Simulation summary

Calculations on CrTiO3 (Ibca) with r2SCAN+U+rVV10 yield a formation energy of -2.75 eV per atom.

With PBEsol, we obtain for La2SbTe (R-3m) a formation energy of -1.47 eV per atom.